Nb5W2Mo5 (space group C2/m)
functional: DFT (r2SCAN)
ΔE_hull: 45 meV per atom
cohesive energy per atom: 6.43 eV/atom
total density of states (TDOS) at EF: 0.51 per eV per atom
bare electronic specific heat coefficient γ: 14.5 mJ/(mol K²)
D_calc: 10.98 g/cm³
formation enthalpy with spin-orbit coupling: -0.072 eV/atom

CaBa4B3N6 (space group #229)
functional: DFT (r2SCAN)
ΔE_hull: 49 meV per atom
cohesive energy per atom: 5.27 eV/atom
total density of states (TDOS) at EF: 0.71 per eV per atom
bare electronic specific heat coefficient γ: 23.5 mJ/(mol K²)
D_calc: 4.76 g/cm³

Au4AgCa2Ge3 (space group #115)
functional: DFT (r2SCAN)
ΔE_hull: 68 meV per atom
cohesive energy per atom: 3.67 eV/atom
total density of states (TDOS) at EF: 0.35 per eV per atom
bare electronic specific heat coefficient γ: 8.2 mJ/(mol K²)
D_calc: 9.52 g/cm³
formation enthalpy with spin-orbit coupling: -0.447 eV/atom

PdCu2Sn4 (space group R-3m)
functional: DFT (r2SCAN)
ΔE_hull: 48 meV per atom
cohesive energy per atom: 3.66 eV/atom
total density of states (TDOS) at EF: 0.35 per eV per atom
bare electronic specific heat coefficient γ: 5.74 mJ/(mol K²)
D_calc: 8.24 g/cm³
formation enthalpy with spin-orbit coupling: -0.093 eV/atom

FeMn2Hf3 (space group #123)
functional: DFT (r2SCAN)
ΔE_hull: 113 meV per atom
cohesive energy per atom: 5.08 eV/atom
total density of states (TDOS) at EF: 0.76 per eV per atom
bare electronic specific heat coefficient γ: 10.68 mJ/(mol K²)
D_calc: 11.68 g/cm³
formation enthalpy with spin-orbit coupling: -0.058 eV/atom

ZnPtMn2 (space group #216)
functional: DFT (r2SCAN)
ΔE_hull: 44 meV per atom
cohesive energy per atom: 3.84 eV/atom
total density of states (TDOS) at EF: 0.57 per eV per atom
bare electronic specific heat coefficient γ: 5.40 mJ/(mol K²)
D_calc: 10.67 g/cm³
formation enthalpy with spin-orbit coupling: -0.433 eV/atom

Hf2VCN2 (space group Imm2), on the lattice of Hf2TiCN2
functional: PBEsol+DMFT
γel: 15.138 mJ/(mol K²)

Sn6In12Ca (space group #148)
functional: DFT (r2SCAN)
cohesive energy per atom: 2.67 eV/atom
total density of states (TDOS) at EF: 0.45 per eV per atom
bare electronic specific heat coefficient γ: 20.3 mJ/(mol K²)
D_calc: 6.62 g/cm³
formation enthalpy with spin-orbit coupling: -0.015 eV/atom